RaEuAgS3 (C2/m)
functional: r2SCAN+rVV10
distance between the nearest silver and sulfur atoms: 2.64 Å
distance between the nearest europium and sulfur atoms: 2.75 Å
distance between the nearest radium and sulfur atoms: 3.14 Å

CaAlSn (Pnma, #62)
functional: r2SCAN
distance between the nearest aluminum and tin atoms: 2.82 Å
distance between the nearest calcium and tin atoms: 3.23 Å